Computed values

| formula | symmetry | theory | remark | result |
|---|---|---|---|---|
| cubic LiMgAs | F-43m | r2SCAN | signs depend on the cell's orientation | ions' part of the Pockels coefficient (r41) 0.39 pm/V |
| NdPO4 | P6222 | r2SCAN | signs depend on the cell's orientation | ions' part of the Pockels coefficient (r41) 0.06 pm/V |
| hexagonal WSeS | P-6m2 | r²SCAN and r²SCAN+rVV10 | signs depend on the cell's orientation | ions' part of the Pockels coefficient (r22) -0.02 pm/V |
| Ca4Mg3H14 | P-62m | r2SCAN | signs depend on the cell's orientation | ions' part of the Pockels coefficient (r11) 0.42 pm/V |
| hexagonal CaNb4O11 | P6322 | r2SCAN | signs depend on the cell's orientation | ions' part of the Pockels coefficient (r41) -2.15 pm/V |
| orthorhombic ordered Mg0.5Zn0.5O | Pna21 | r2SCAN | signs depend on the cell's orientation | ions' part of the Pockels coefficient (r33) -1.35 pm/V; ions' part of the Pockels coefficient (r23) 0.73 pm/V; ions' part of the Pockels coefficient (r13) 0.62 pm/V; ions' part of the Pockels coefficient (r42) 0.47 pm/V; ions' part of the Pockels coefficient (r51) 0.46 pm/V |
| CaAg2TiS4 | I-42m | r2SCAN | signs depend on the cell's orientation | ions' part of the Pockels coefficient (r41) 2.27 pm/V; ions' part of the Pockels coefficient (r63) 1.37 pm/V |
| 15R-ZnS | R3m | r2SCAN | signs depend on the cell's orientation | ions' part of the Pockels coefficient (r33) -0.46 pm/V; ions' part of the Pockels coefficient (r13) 0.29 pm/V; ions' part of the Pockels coefficient (r51) 0.28 pm/V; ions' part of the Pockels coefficient (r22) -0.07 pm/V |
| orthorhombic Ag2CdGeS4 | Pna21 | r2SCAN | signs depend on the cell's orientation | ions' part of the Pockels coefficient (r33) 1.80 pm/V; ions' part of the Pockels coefficient (r13) -1.27 pm/V; ions' part of the Pockels coefficient (r23) -1.22 pm/V; ions' part of the Pockels coefficient (r51) -0.93 pm/V; ions' part of the Pockels coefficient (r42) -0.94 pm/V |